DFT results

Q: What does r²SCAN give for SrMg2In2 in I4/mmm?
A: The shear modulus of elasticity is 16.2 GPa, the Young's modulus is 42.6 GPa, the Poisson ratio is 0.32, the density ρ is 4.32 g/cm³, the bulk modulus of elasticity is 38.3 GPa and the A^U is 2.1.

Task: estimate the r²SCAN+rVV10 result for amorphous B70N30 at 3.190 g/cm³ (remark: a learned potential made the glass; the glass is under strong stress).
Answer: electronic dielectric constant 10.3 and static relative permittivity 14.7

Q: What does r²SCAN+rVV10 give for F-43m ErNiSb(110) deposited on R3c BiAlO3(11-20)?
A: The shortest film–substrate distance is 2.02 Å.

Q: What does the learned potential PET-MAD, at its own relaxed structure and not DFT's give for Ba2O in P21/m?
A: The equilibrium volume predicted by a machine-learned interatomic potential is 44.46 A^3/atom, the MLIP formation energy (MLIP-relaxed structures) is -1.832 eV/atom and the energy relative to competing phases from a machine-learning potential at its own optimized geometries is 48 meV atom⁻¹.

Q: What does r²SCAN+rVV10 give for RbCuS in Pnma?
A: The ΔHf is -0.83 eV/atom.

Q: What does r²SCAN give for RbLi6(BO3)2F in Pnma?
A: The electron effective mass mn* (density of states) is 0.63 mₑ, the effective conduction band density of states (300 K) is 1.3e+19 cm^-3, the E_CB2 − E_CB1 is 0.35 eV, the hole effective mass is 3.3 mₑ, the valence-band density-of-states effective mass is 7.8 mₑ and the NV (300 K) is 5.5e+20 cm^-3.

Task: estimate the r²SCAN + spin-orbit coupling result for LiMgAuSn in F-43m (remark: The undoped crystal's own electrons and holes change the coefficient by 10 μV/K or more up to 10²⁰ per cm³ at 300 K, up to 10²¹ at 600 K and up to 10²¹ at 900 K, and the second set's often at heavier doping and lower temperature too. Those values, of which some even have their sign reversed, hang on the overlap, and on giving electrons and holes the same relaxation time. r2SCAN can close a real gap. HSE06 gives these bands no gap).
Answer: intrinsic Seebeck coefficient at 300 K with DOS scattering 5 μV/K, intrinsic Seebeck coefficient at 600 K with DOS scattering 12 μV/K and intrinsic Seebeck coefficient at 900 K with DOS scattering 21 μV/K

Q: What does r²SCAN+rVV10 give for NaTlAg2Cl6 in R3?
A: The normalized first moment of the occupied Cl 3p projected density of states about the VBM is -2.77 eV.

Q: What does r²SCAN+rVV10 give for C10H18N8O14U in P-1?
A: The second-order elastic constant C45 is 0.4 GPa, the second-order elastic constant C46 is 0.4 GPa and the second-order elastic constant C56 is 2.6 GPa.

Task: estimate the MACE-MPA-0 (machine-learned potential) result for Mg2BeHgZn2Te6 in C2.
Answer: transverse sound velocity vt of the polycrystalline aggregate 1.794 km s⁻¹ and Debye temperature from elastic wave velocities 190.1 K

Q: What does HSE give for a native F interstitial in KBi4F13 in I-4?
A: The (+/−) level relative to the valence band maximum is 1.30 eV and the (+/−) level's depth below the conduction band minimum is 5.30 eV.

Q: What does r²SCAN give for MgHgS2 in Pmc21?
A: The max. thickness-shear k² is 6.4 %, the max. e31,f (clamped film) is 0.59 C/m² and the maximum piezoelectric energy-harvesting figure of merit (FOM) is 3.1 GPa.